Simulation summary

At the r2SCAN+rVV10 level, UIn2PbCl8 (space group P2/m, #10) shows an in-plane mh* of 3.3 mₑ, a DOS effective mass m*_DOS (holes) of 2.1 mₑ, an effective DOS Nv (T = 300 K) of 7.4e+19 cm⁻³, a separation of the two highest valence bands in the VBM spin channel of 0.10 eV and a splitting between the highest spin-up and highest spin-down valence states of 0.29 eV.